{"compound": "Cr2 Li1 O8 Sc1", "space_group": "C2/m, #12", "system": "species: O2", "method": "r2SCAN+U", "energy to give off O2 [eV per molecule]": 0.81, "mass that the first step gives off as O2 [%]": 8.5}